beta-CO2Rb, (010)-oriented surface, 16.9 Å thin film by r²SCAN → surface formation energy 1.48 J/m2
Y-Cu-Ga compound YCuGa2 (space group Cmmm, #65) by r²SCAN → Fermi-level density of states 0.45 per eV per atom
strontium gallium arsenide Sr3Ga2As4 (space group C2/c, #15), 300 K by r²SCAN+rVV10 → phonon frequency at 50% of cumulative κ_lat (grain size 100 nm) 45 cm-1, phonon frequency at 90% of cumulative κ_lat (grain size 100 nm) 120 cm-1
I6K2O18Zr (space group R-3, #148) by r²SCAN → ΔE_hull 0.0 meV/atom, cohesive energy (E_coh) 3.40 eV per atom, volumetric mass density 4.65 g/cm3, formation energy E_f calculated with spin–orbit coupling (SOC) -0.937 eV per atom